Task: estimate the HSE06 + spin-orbit coupling result for valence-band holes in Cu3La3Sb4 [I-43d].
Answer: Seebeck coefficient at 900 K (doping 1e+18 per cm³) -99 μV/K, Seebeck coefficient at 900 K (doping 1e+19 per cm³) 87 μV/K, Seebeck coefficient at 900 K (doping 1e+20 per cm³) 265 μV/K and Seebeck coefficient at 900 K (doping 1e+21 per cm³) 104 μV/K

Task: estimate the r²SCAN + spin-orbit coupling result for holes in Cu2ZrSe2S [C2/m] (remark: The undoped crystal's own electrons and holes change the coefficient by 10 μV/K or more up to 10¹⁸ per cm³ at 600 K and up to 10¹⁹ at 900 K, and the second set's often at heavier doping and lower temperature too. Those values hang on the gap, and on giving electrons and holes the same relaxation time. r2SCAN usually makes a gap too narrow).
Answer: Seebeck coefficient at 900 K (doping 1e+19 per cm³) 336 μV/K, Seebeck coefficient at 900 K (doping 1e+20 per cm³) 320 μV/K and Seebeck coefficient at 900 K (doping 1e+21 per cm³) 155 μV/K

Task: estimate the r²SCAN + spin-orbit coupling result for n-type conduction in NbRh2Sb2Y [Pmn21] (remark: The undoped crystal's own electrons and holes change the coefficient by 10 μV/K or more up to 10¹⁸ per cm³ at 600 K and up to 10¹⁹ at 900 K, and the second set's often at heavier doping and lower temperature too. Those values hang on the gap, and on giving electrons and holes the same relaxation time. HSE06 gives these bands a gap of 1.07 eV).
Answer: Seebeck coefficient at 900 K (doping 1e+18 per cm³) -156 μV/K, Seebeck coefficient at 900 K (doping 1e+19 per cm³) -438 μV/K, Seebeck coefficient at 900 K (doping 1e+20 per cm³) -295 μV/K and Seebeck coefficient at 900 K (doping 1e+21 per cm³) -125 μV/K

Q: What does HSE06 + spin-orbit coupling give for holes in Ca4GeS5 [I4]?
A: The Seebeck coefficient at 900 K (doping 1e+18 per cm³) is 703 μV/K, the Seebeck coefficient at 900 K (doping 1e+19 per cm³) is 504 μV/K, the Seebeck coefficient at 900 K (doping 1e+20 per cm³) is 305 μV/K and the Seebeck coefficient at 900 K (doping 1e+21 per cm³) is 99 μV/K.

Task: estimate the HSE06 + spin-orbit coupling result for valence-band holes in BK2NaP2 [C2/m].
Answer: Seebeck coefficient at 900 K (doping 1e+18 per cm³) 727 μV/K, Seebeck coefficient at 900 K (doping 1e+19 per cm³) 529 μV/K, Seebeck coefficient at 900 K (doping 1e+20 per cm³) 331 μV/K and Seebeck coefficient at 900 K (doping 1e+21 per cm³) 141 μV/K

Task: estimate the r²SCAN + spin-orbit coupling result for electrons in MoAl5 [P6322] (remark: The undoped crystal's own electrons and holes change the coefficient by 10 μV/K or more up to 10²¹ per cm³ at 300 K, up to 10²¹ at 600 K and up to 10²¹ at 900 K, and the second set's often at heavier doping and lower temperature too. Those values hang on the overlap, and on giving electrons and holes the same relaxation time. HSE06 gives these bands no gap).
Answer: Seebeck coefficient at 900 K (doping 1e+20 per cm³) -1 μV/K and Seebeck coefficient at 900 K (doping 1e+21 per cm³) 0 μV/K

Task: estimate the r²SCAN + spin-orbit coupling result for electrons in Sn2WO5 [P21/c].
Answer: Seebeck coefficient at 900 K (doping 1e+18 per cm³) -708 μV/K, Seebeck coefficient at 900 K (doping 1e+19 per cm³) -509 μV/K, Seebeck coefficient at 900 K (doping 1e+20 per cm³) -311 μV/K and Seebeck coefficient at 900 K (doping 1e+21 per cm³) -116 μV/K

Q: What does HSE06 + spin-orbit coupling give for valence-band holes in I6K2O18Zr [R-3]?
A: The Seebeck coefficient at 900 K (doping 1e+18 per cm³) is 760 μV/K, the Seebeck coefficient at 900 K (doping 1e+19 per cm³) is 561 μV/K, the Seebeck coefficient at 900 K (doping 1e+20 per cm³) is 363 μV/K and the Seebeck coefficient at 900 K (doping 1e+21 per cm³) is 164 μV/K.